Simulation summary

Formula	Space group	Theory	Plasma frequency [eV]	Rms Fermi velocity [×10⁵ m/s]	Resistivity times mean free path [×10⁻¹⁶ Ω m²]	Lowest plasma frequency [eV]	Highest plasma frequency [eV]	Resistivity times mean free path along best axis [×10⁻¹⁶ Ω m²]
TaVGeC	P-6m2	DFT (r2SCAN)	4.04	4.54	15.9	3.57	4.26	14.4